First-principles data

Formula; Symmetry; Case; Method; Remark; Result
BaP2; P21/c; electrons; r2SCAN + spin-orbit coupling; The undoped crystal's own electrons and holes change the coefficient by 10 μV/K or more up to 10¹⁹ per cm³ at 900 K, and the second set's often at heavier doping and lower temperature too. Those values hang on the gap, and on giving electrons and holes the same relaxation time. r2SCAN usually makes a gap too narrow. HSE06 gives these bands a gap of 1.12 eV; "maximum PF/τ at 300 K 6.0 ×10¹⁰ W/(m K² s); maximum PF/τ at 600 K 15 ×10¹⁰ W/(m K² s); maximum PF/τ at 900 K 24 ×10¹⁰ W/(m K² s)"
tetragonal CaZnF4; I41/a, tetragonal; p-type transport; HSE06 + spin-orbit coupling; The holes are so heavy that they may hop rather than move in bands, which the calculation assumes; "maximum PF/τ at 300 K 16 ×10¹⁰ W/(m K² s); maximum PF/τ at 600 K 17 ×10¹⁰ W/(m K² s); maximum PF/τ at 900 K 16 ×10¹⁰ W/(m K² s)"
monoclinic CuBSeS; Cc, monoclinic; mobile electrons; r2SCAN + spin-orbit coupling; -; "maximum PF/τ at 300 K with a Seebeck coefficient of at least 100 μV/K in magnitude 2.9 ×10¹⁰ W/(m K² s); maximum PF/τ at 600 K with a Seebeck coefficient of at least 100 μV/K in magnitude 26 ×10¹⁰ W/(m K² s)"
PtSnSe4; C2/m; holes; HSE06 + spin-orbit coupling; -; maximum PF/τ at 600 K with a Seebeck coefficient of at least 100 μV/K in magnitude 9.9 ×10¹⁰ W/(m K² s)
colquiriite-type LiCaGaF6; -; mobile electrons; HSE06 + spin-orbit coupling; -; maximum PF/τ at 300 K 3.1 ×10¹⁰ W/(m K² s)
orthorhombic C8H8Cl2N4Zn; Ccce, orthorhombic; mobile electrons; HSE06 + spin-orbit coupling; -; "maximum PF/τ at 300 K 7.8 ×10¹⁰ W/(m K² s); maximum PF/τ at 600 K 13 ×10¹⁰ W/(m K² s); maximum PF/τ at 900 K 13 ×10¹⁰ W/(m K² s)"
monoclinic Ba3SnP3; P21/c, monoclinic; mobile electrons; r2SCAN + spin-orbit coupling; The undoped crystal's own electrons and holes change the coefficient by 10 μV/K or more up to 10¹⁸ per cm³ at 900 K, and the second set's often at heavier doping and lower temperature too. Those values hang on the gap, and on giving electrons and holes the same relaxation time. r2SCAN usually makes a gap too narrow. HSE06 gives these bands a gap of 1.37 eV; "maximum PF/τ at 300 K 6.6 ×10¹⁰ W/(m K² s); maximum PF/τ at 600 K 13 ×10¹⁰ W/(m K² s); maximum PF/τ at 900 K 17 ×10¹⁰ W/(m K² s)"
orthorhombic Ga2Al2As2O9; Pbam, orthorhombic; mobile electrons; HSE06 + spin-orbit coupling; -; "maximum PF/τ at 300 K 4.0 ×10¹⁰ W/(m K² s); maximum PF/τ at 600 K 11 ×10¹⁰ W/(m K² s); maximum PF/τ at 900 K 19 ×10¹⁰ W/(m K² s)"
rhombohedral SrC2O2N2; R3c, rhombohedral; mobile electrons; r2SCAN + spin-orbit coupling; -; "maximum PF/τ at 300 K 13 ×10¹⁰ W/(m K² s); maximum PF/τ at 600 K 14 ×10¹⁰ W/(m K² s); maximum PF/τ at 900 K 17 ×10¹⁰ W/(m K² s)"
tetragonal Ca2OTe; P4/nmm, tetragonal; p-type transport; HSE06 + spin-orbit coupling; -; "maximum PF/τ at 300 K 8.3 ×10¹⁰ W/(m K² s); maximum PF/τ at 600 K 17 ×10¹⁰ W/(m K² s); maximum PF/τ at 900 K 27 ×10¹⁰ W/(m K² s)"
cubic LiAlGe; F-43m, cubic; mobile electrons; HSE06 + spin-orbit coupling; -; "maximum PF/τ at 300 K 7.5 ×10¹⁰ W/(m K² s); maximum PF/τ at 600 K 20 ×10¹⁰ W/(m K² s); maximum PF/τ at 900 K 37 ×10¹⁰ W/(m K² s)"
triclinic CdSnGeAsP; P1, triclinic; p-type transport; HSE06 + spin-orbit coupling; -; "maximum PF/τ at 300 K with a Seebeck coefficient of at least 100 μV/K in magnitude 3.6 ×10¹⁰ W/(m K² s); maximum PF/τ at 600 K with a Seebeck coefficient of at least 100 μV/K in magnitude 18 ×10¹⁰ W/(m K² s); maximum PF/τ at 900 K with a Seebeck coefficient of at least 100 μV/K in magnitude 42 ×10¹⁰ W/(m K² s)"
orthorhombic NbO(PO4); Pna21, orthorhombic; mobile electrons; HSE06 + spin-orbit coupling; -; "maximum PF/τ at 300 K 28 ×10¹⁰ W/(m K² s); maximum PF/τ at 600 K 40 ×10¹⁰ W/(m K² s); maximum PF/τ at 900 K 46 ×10¹⁰ W/(m K² s)"
tetragonal Mg2SnSiAs4; I-4, tetragonal; p-type transport; HSE06 + spin-orbit coupling; -; "maximum PF/τ at 300 K 10 ×10¹⁰ W/(m K² s); maximum PF/τ at 600 K 33 ×10¹⁰ W/(m K² s); maximum PF/τ at 900 K 55 ×10¹⁰ W/(m K² s)"
monoclinic KAsOF4; P21/c, monoclinic; p-type transport; r2SCAN + spin-orbit coupling; The holes are so heavy that they may hop rather than move in bands, which the calculation assumes; "maximum PF/τ at 300 K 4.6 ×10¹⁰ W/(m K² s); maximum PF/τ at 600 K 4.4 ×10¹⁰ W/(m K² s); maximum PF/τ at 900 K 4.5 ×10¹⁰ W/(m K² s)"
monoclinic NbP2; C2/m, monoclinic; p-type transport; r2SCAN + spin-orbit coupling; The undoped crystal's own electrons and holes change the coefficient by 10 μV/K or more up to 10²⁰ per cm³ at 300 K, up to 10²¹ at 600 K and up to 10²¹ at 900 K, and the second set's often at heavier doping and lower temperature too. Those values, of which some even have their sign reversed, hang on the overlap, and on giving electrons and holes the same relaxation time. r2SCAN can close a real gap. HSE06 gives these bands no gap; "maximum PF/τ at 300 K 5.6 ×10¹⁰ W/(m K² s); maximum PF/τ at 600 K 19 ×10¹⁰ W/(m K² s); maximum PF/τ at 900 K 31 ×10¹⁰ W/(m K² s)"
monoclinic SnTeSe4; P2/m, monoclinic; mobile electrons; HSE06 + spin-orbit coupling; -; "maximum PF/τ at 300 K 2.8 ×10¹⁰ W/(m K² s); maximum PF/τ at 600 K 10 ×10¹⁰ W/(m K² s); maximum PF/τ at 900 K 22 ×10¹⁰ W/(m K² s)"
rutile-type CaCl2; -; mobile electrons; r2SCAN + spin-orbit coupling; -; "maximum PF/τ at 300 K 8.4 ×10¹⁰ W/(m K² s); maximum PF/τ at 600 K 32 ×10¹⁰ W/(m K² s); maximum PF/τ at 900 K 57 ×10¹⁰ W/(m K² s)"
rhombohedral Zn4TeSe3; R3m, rhombohedral; mobile electrons; HSE06 + spin-orbit coupling; -; "maximum PF/τ at 300 K 1.5 ×10¹⁰ W/(m K² s); maximum PF/τ at 600 K 4.0 ×10¹⁰ W/(m K² s); maximum PF/τ at 900 K 7.3 ×10¹⁰ W/(m K² s)"
orthorhombic RuAsP; Pmn21, orthorhombic; p-type transport; r2SCAN + spin-orbit coupling; The undoped crystal's own electrons and holes change the coefficient by 10 μV/K or more up to 10¹⁹ per cm³ at 600 K and up to 10²⁰ at 900 K, and the second set's often at heavier doping and lower temperature too. Those values hang on the gap, and on giving electrons and holes the same relaxation time. r2SCAN usually makes a gap too narrow. HSE06 gives these bands a gap of 0.95 eV; maximum PF/τ at 300 K with a Seebeck coefficient of at least 100 μV/K in magnitude 18 ×10¹⁰ W/(m K² s)
antifluorite K2S; -; p-type transport; HSE06 + spin-orbit coupling; The holes are so heavy that they may hop rather than move in bands, which the calculation assumes; "maximum PF/τ at 300 K 14 ×10¹⁰ W/(m K² s); maximum PF/τ at 600 K 19 ×10¹⁰ W/(m K² s); maximum PF/τ at 900 K 20 ×10¹⁰ W/(m K² s)"
tetragonal FeAl3; P42/mnm, tetragonal; p-type transport; r2SCAN + spin-orbit coupling; The undoped crystal's own electrons and holes change the coefficient by 10 μV/K or more up to 10¹⁸ per cm³ at 300 K, up to 10¹⁹ at 600 K and up to 10²⁰ at 900 K, and the second set's often at heavier doping and lower temperature too. Those values hang on the gap, and on giving electrons and holes the same relaxation time. HSE06 gives these bands a gap of 0.65 eV; "maximum PF/τ at 300 K 6.8 ×10¹⁰ W/(m K² s); maximum PF/τ at 600 K 15 ×10¹⁰ W/(m K² s); maximum PF/τ at 900 K 21 ×10¹⁰ W/(m K² s)"
rhombohedral Sr3Sc(BO3)3; R-3, rhombohedral; p-type transport; r2SCAN + spin-orbit coupling; The holes are so heavy that they may hop rather than move in bands, which the calculation assumes; "maximum PF/τ at 300 K 8.6 ×10¹⁰ W/(m K² s); maximum PF/τ at 600 K 8.4 ×10¹⁰ W/(m K² s); maximum PF/τ at 900 K 7.7 ×10¹⁰ W/(m K² s)"
sulvanite-type Cu3VTe4; P-43m; holes; r2SCAN + spin-orbit coupling; The undoped crystal's own electrons and holes change the coefficient by 10 μV/K or more up to 10¹⁸ per cm³ at 600 K and up to 10¹⁹ at 900 K, and the second set's often at heavier doping and lower temperature too. Those values hang on the gap, and on giving electrons and holes the same relaxation time. r2SCAN usually makes a gap too narrow. HSE06 gives these bands a gap of 1.00 eV; "maximum PF/τ at 300 K 7.3 ×10¹⁰ W/(m K² s); maximum PF/τ at 600 K 22 ×10¹⁰ W/(m K² s); maximum PF/τ at 900 K 37 ×10¹⁰ W/(m K² s)"
orthorhombic HfNiSi; Pnma, orthorhombic; p-type transport; HSE06 + spin-orbit coupling; -; "maximum PF/τ at 300 K 5.4 ×10¹⁰ W/(m K² s); maximum PF/τ at 600 K 10 ×10¹⁰ W/(m K² s); maximum PF/τ at 900 K 9.9 ×10¹⁰ W/(m K² s)"
Na2Cd(SO4)2; C2/c; electrons; r2SCAN + spin-orbit coupling; -; "maximum PF/τ at 300 K 3.1 ×10¹⁰ W/(m K² s); maximum PF/τ at 600 K 8.5 ×10¹⁰ W/(m K² s); maximum PF/τ at 900 K 15 ×10¹⁰ W/(m K² s)"
monoclinic K3AlO3; C2/m, monoclinic; mobile electrons; r2SCAN + spin-orbit coupling; -; "maximum PF/τ at 300 K 2.8 ×10¹⁰ W/(m K² s); maximum PF/τ at 600 K 7.8 ×10¹⁰ W/(m K² s); maximum PF/τ at 900 K 14 ×10¹⁰ W/(m K² s)"
cubic Ba2LuSbO6; Fm-3m, cubic; p-type transport; r2SCAN + spin-orbit coupling; -; "maximum PF/τ at 300 K 41 ×10¹⁰ W/(m K² s); maximum PF/τ at 600 K 52 ×10¹⁰ W/(m K² s); maximum PF/τ at 900 K 53 ×10¹⁰ W/(m K² s)"
monoclinic In3SbS6; P21/m, monoclinic; p-type transport; r2SCAN + spin-orbit coupling; -; "maximum PF/τ at 300 K 7.6 ×10¹⁰ W/(m K² s); maximum PF/τ at 600 K 15 ×10¹⁰ W/(m K² s); maximum PF/τ at 900 K 20 ×10¹⁰ W/(m K² s)"
Na2O; Fm-3m; electrons; HSE06 + spin-orbit coupling; -; "maximum PF/τ at 300 K 2.5 ×10¹⁰ W/(m K² s); maximum PF/τ at 600 K 7.0 ×10¹⁰ W/(m K² s); maximum PF/τ at 900 K 13 ×10¹⁰ W/(m K² s)"
orthorhombic InSbSe3; Cmc21, orthorhombic; mobile electrons; HSE06 + spin-orbit coupling; -; "maximum PF/τ at 300 K 5.3 ×10¹⁰ W/(m K² s); maximum PF/τ at 600 K 21 ×10¹⁰ W/(m K² s); maximum PF/τ at 900 K 41 ×10¹⁰ W/(m K² s)"
tetragonal Al2AsP; P-4m2, tetragonal; mobile electrons; r2SCAN + spin-orbit coupling; -; "maximum PF/τ at 300 K 3.4 ×10¹⁰ W/(m K² s); maximum PF/τ at 600 K 14 ×10¹⁰ W/(m K² s); maximum PF/τ at 900 K 30 ×10¹⁰ W/(m K² s)"